First-principles data

Q: What does PBEsol+DMFT give for Sc2Co3Ga (space group R-3m)?
A: The γel is 19.506 mJ/(mol K²).

Task: estimate the PBEsol+DMFT result for ZrTaNi2Ge4 (space group P4mm).
Answer: γel 20.608 mJ/(mol K²)

Task: estimate the PBEsol+DMFT result for Ti3In (space group Fm-3m).
Answer: γel 44.80 mJ/(mol K²)

Q: What does PBEsol+DMFT give for Hf4CoZn (space group P4/mmm)?
A: The γel is 12.792 mJ/(mol K²).

Task: estimate the PBEsol+DMFT result for a (110)-oriented slab of IrCo2Al (ca. 7 Å thick, outermost aluminum exchanged for copper).
Answer: γel 33.400 mJ/(mol K²)

Task: estimate the PBEsol+DMFT result for CoIrAl2Cu2 (space group C2/m) (remark: doubtful: the cells may differ in a second way, such as a distortion that only some of them made, so their differences needn't come from the stated change).
Answer: γel 9.858 mJ/(mol K²)

Task: estimate the PBEsol+DMFT result for ZrV2C2 (space group Immm).
Answer: γel 4.785 mJ/(mol K²)

Task: estimate the PBEsol+DMFT result for VMoN2 (space group P-6m2).
Answer: γel 5.980 mJ/(mol K²)